Computed values

crystal, space group, system, theory, remark, result
"Si–H glass (50 at.% Si and 50 at.% H, density 1.691 g/cm³)", -, -, r²SCAN with HSE06's shift, a learned potential made the glass; this method failed a lab check: refractive index, refractive index at 633 nm 2.762
SbAs3O4F4, P1, -, HSE06+BSE, -, binding energy of the lowest direct exciton 0.964 eV; energy of the lowest bright exciton 4.245 eV; refractive index at 589 nm with excitons 1.993
CsNa2YCl6, R3, -, LDA, -, formation energy -2.25 eV per atom
NbAg5, P4/mmm, -, r²SCAN+rVV10, -, density of states within about 0.2 eV of the Fermi level 0.515 states/eV per atom
Ca3Pd3Sn, Cmcm, -, r²SCAN, -, states at the Fermi level per eV per atom of its element (Ca 3d) 0.35; states at the Fermi level per eV per atom of its element (Pd 4d) 0.25; states at the Fermi level per eV per atom of its element (Sn 5s) 0.069; states at the Fermi level per eV per atom of its element (Sn 5p) 0.69
Sn3AsO4F3, R3, -, GGA-PBEsol, -, hole mass (harmonic mean over directions) 2.501 m_e; shear modulus (Hill average) 11.20 GPa; Young's modulus (Hill average) 25.78 GPa; elastic constant C11 21.96 GPa; elastic constant C12 3.32 GPa
SrAgCoF6, P42nm, -, r²SCAN+U, -, "electrons per atom (filled shells, Ag 4d) 9.9; band centre from the valence band top (filled shells, Ag 4d) -0.85 eV; electrons per atom (filled shells, Co 3d) 6.6; band centre from the valence band top (filled shells, Co 3d) -5.80 eV; electrons per atom (filled shells, F 2p) 5.7; band centre from the valence band top (filled shells, F 2p) -3.81 eV"
Ge3Si3N8, R3, keeping the Zr3Si3N8 lattice, GGA-PBEsol, -, calculated band gap 0.51 eV
Cu4InSb, F-43m, -, r²SCAN, -, lattice constant a 7.171 Å; density 8.840 g/cm³; mean distance to the nearest neighbour 2.678 Å; mean distance from Cu to its 6 nearest neighbours 2.535 Å
BaFe(SeO4)2, P-1, -, r²SCAN+U, -, magnetic moment 0.33 μB per atom
Ta(NH3)3F5, P21/c, -, r²SCAN+rVV10, -, electron mass (along b) 8.7 m_e; electron mass (along c) 12 m_e
AgInW2O8, P2/c, self-trapped electron, r²SCAN, -, trapping energy 0.41 eV; level below conduction band 1.10 eV; distortion energy 0.69 eV; hopping barrier 0.08 eV